DFT results

[HISS] Cu5Hg (space group P-62m, hexagonal): volume of the conventional unit cell = 80.84 Å³, number of atoms in the cell = 6
[PBEsol] SnPbCdZnK4 (space group Cm, monoclinic): volume of the conventional unit cell = 573.9 Å³, number of atoms in the cell = 16
[r2SCAN] PtPdCo (space group P3m1, trigonal): volume of the conventional unit cell (Z = 1) = 41.94 Å³
[HSE06+D3(BJ)] ZrP2O6F2 (space group P-3m1): volume of the conventional unit cell (11 atoms) = 150.5 Å³
[OFR2] SrCd6Zn4 (space group P-6m2): volume of the conventional unit cell = 225.4 Å³, number of atoms in the cell = 11
[r2SCAN] cubic antiperovskite BiBa3N: volume of the conventional unit cell = 170.7 Å³, number of formula units Z = 1, volume per atom = 34.14 Å³
[HSE06] TaB (space group Pnma): volume of the conventional unit cell (8 atoms) = 89.61 Å³
[HSE03] Ti4W (space group I4/m): volume of the conventional unit cell (10 atoms) = 169.8 Å³
[HSE06] CaKAs (space group P4/nmm, tetragonal): volume of the conventional unit cell (6 atoms) = 201.8 Å³
[r2SCAN] RuPtIn2 (space group P4/mmm): volume of the conventional unit cell (4 atoms) = 67.80 Å³
[r2SCAN+D4] N2H4Se4Br4 (space group P-1, triclinic): volume of the conventional unit cell (Z = 1) = 307.3 Å³
[MACE-MPA-0 (machine-learned potential)] In3CdRh2 (space group Fmmm, orthorhombic): volume of the conventional unit cell = 520.9 Å³, number of atoms in the cell = 24
[PBE] ScAuGa (space group P63mc): volume of the conventional unit cell = 112.2 Å³, number of atoms in the cell = 6
[MACE-MPA-0 (machine-learned potential)] SnRbCsI6 (space group F-43m, cubic): volume of the conventional unit cell = 1701 Å³, number of formula units Z = 4, volume per atom = 47.26 Å³
[r2SCAN] Al2Ir2Sc3Ho5 (space group F-43m, cubic): volume of the conventional unit cell = 2268 Å³, number of atoms in the cell = 96
[LDA] CaTiPt2In (space group I-4m2): volume of the conventional unit cell (10 atoms) = 198.1 Å³
[PET-MAD-S 1.6 (machine-learned potential)] Nb2W3Ta (space group Cmm2, orthorhombic): volume of the conventional unit cell = 203.9 Å³, number of formula units Z = 2, volume per atom = 17.00 Å³
[r2SCANh] SnTi2Cu3Na6O12 (space group C2/m, monoclinic): volume of the conventional unit cell (48 atoms) = 517.4 Å³
[PBE] PtRhEr2 (space group P4/mmm, tetragonal): volume of the conventional unit cell = 80.68 Å³, number of atoms in the cell = 4, volume per atom = 20.17 Å³
[r2SCAN+rVV10] Li6Al5H5 (space group R-3m): volume of the conventional unit cell (hexagonal axes, Z = 3) = 530.9 Å³, volume per atom = 11.06 Å³
[r2SCAN] HgNa2F5 (space group P4/mmm, tetragonal): volume of the conventional unit cell (8 atoms) = 141.2 Å³
[r2SCAN] Ni3CoB4 (space group Pm, monoclinic): volume of the conventional unit cell (8 atoms) = 62.68 Å³
[r2SCAN] rhombohedral CeBaO3: volume of the conventional unit cell (hexagonal axes, 30 atoms) = 515.1 Å³
[PBE] Ag2O (space group Fm-3m, cubic): volume of the conventional unit cell = 193.8 Å³, number of atoms in the cell = 12, volume per atom = 16.15 Å³